Calculated properties

| Formula | Symmetry | Theory | Remark | Result |
|---|---|---|---|---|
| ScAlN2 | Pmmn | r2SCAN | - | cell length a 3.007 angstrom; b lattice parameter 4.382 angstrom; c 6.020 angstrom; ρ_calc 4.185 g/cm^3; mean nearest-neighbor separation 2.075 angstrom |
| Be11PdSe12 (0001) surface | P321 | r2SCAN | perhaps lowered by a distortion | surface energy σ 0.02 J/m^2 |
| BaBeBr4 | Pnna | r2SCAN+rVV10 shifted to the HSE06 gap | - | refractive index n (λ → ∞) 1.82; ε_∞ 3.32; index of refraction at 589 nm 1.85; long-wavelength refractive-index anisotropy 0.022; Δn(589 nm) 0.024; Abbe no. 38 |
| CuMnRhSe4 | Imma | r2SCAN + SOC | - | local orbital moment on Cu for spin quantisation along the a axis 0.000 μB; local orbital moment on Rh for spin quantisation along the a axis 0.011 μB; local orbital moment on Cu for spin quantisation along the c axis 0.004 μB; local orbital moment on Rh for spin quantisation along the c axis 0.006 μB |